Calculations on Y2Sc3PuS6 (C2/m) with DFT-r2SCAN yield a conventional cell volume of 469.2 Å³ and a number of atoms in the cell of 24.
Calculations on PF₄ (#1) with r2SCAN+D3(BJ) yield a volume of the conventional unit cell (10 atoms) of 142.3 Å³ and a volume per atom of 14.23 Å³.
With r2SCAN+rVV10, we obtain for GdLiGe₃₀Te₂₄Se₈ (#8) a unit cell volume (128 atoms) of 3365 Å³.
Calculations on InRuLa (#62) with DFT-r2SCAN yield a unit cell volume (Z = 4) of 274.9 Å³.
With MACE-MPA-0 (machine-learned potential), we obtain for anti-K2NiF4-type Bi₂Ca₄O a unit-cell volume (14 atoms) of 383.6 Å³ and a volume per atom of 27.40 Å³.
Calculations on TaScO₄ (#115) with SevenNet-0 (machine-learned potential) yield a unit cell volume (Z = 1) of 64.06 Å³.
Calculations on Cu₂CeRbF₈ (#97) with r2SCAN+U yield a unit cell volume (24 atoms) of 365.8 Å³ and a volume per atom of 15.24 Å³.
With DFT-r2SCAN, we obtain for PtNb₅ (#65) a unit-cell volume (12 atoms) of 209.5 Å³ and a volume per atom of 17.46 Å³.
Calculations on Cs12Pd5C10 (R-3) with DFT-r2SCAN yield a cell volume (hexagonal axes, 81 atoms) of 2301 Å³.
With DFT-PBE, we obtain for zinc blende AlSb a unit cell volume (8 atoms) of 241.1 Å³.
With r2SCAN+SOC, we obtain for InZr₄Li (#65) a volume of the unit cell (12 atoms) of 264.2 Å³ and a volume per atom of 22.01 Å³.
With DFT-PBE, we obtain for CrMnB8 (P21212) a unit-cell volume (20 atoms) of 145.8 Å³.
With MS0, we obtain for AgNa₂TlO₂ (#139) a cell volume V (Z = 2) of 200.4 Å³ and a volume per atom of 16.70 Å³.
With DFT-HSE06, we obtain for Bi₃As₅Se₁₂ (#6) a cell volume (20 atoms) of 573.7 Å³ and a volume per atom of 28.68 Å³.
Calculations on PdTi5Si12O36 (C2) with r2SCANh yield a cell volume V (Z = 2) of 1241 Å³.
Calculations on MgCd₅Te₆ (#12) with DFT-r2SCAN yield a conventional cell volume (24 atoms) of 677.8 Å³.
Calculations on SnGeSi₃ (#160) with PET-OMat-S (machine-learned potential) yield a volume of the conventional unit cell (hexagonal axes) of 717.2 Å³ and a number of atoms in the cell of 30.
With vdW-DF-cx, we obtain for Rh₃Nb (#221) a volume of the unit cell of 57.16 Å³, a number of formula units Z of 1 and a volume per atom of 14.29 Å³.
With DFT-HSE06, we obtain for TaAgCu4 (F-43m) a unit cell volume of 322.6 Å³, a number of formula units Z of 4 and a volume per atom of 13.44 Å³.
With DFT-PBEsol, we obtain for TaLi₃S₃Te (#160) a cell volume V (hexagonal axes) of 687.2 Å³ and a number of formula units Z of 3.
Calculations on B2 GaCo with MACE-MPA-0 (machine-learned potential) yield a cell volume (Z = 1) of 23.93 Å³.
Calculations on GeBiSbS₄ (#119) with rSCAN yield a unit-cell volume of 331.9 Å³ and a number of atoms in the cell of 14.
With AM05, we obtain for MnCN₂ (#187) a unit cell volume of 88.73 Å³ and a number of formula units Z of 2.
With DFT-r2SCAN, we obtain for LuLiSi (#189) a conventional cell volume of 167.9 Å³ and a number of formula units Z of 3.